First-principles data

BaSrMnTe3 [Pnma] was studied in r2SCAN+rVV10, where its tellurium 5p occupation number per atom equals 5.3 and its occupied Te 5p band center relative to the valence band maximum equals -1.83 eV.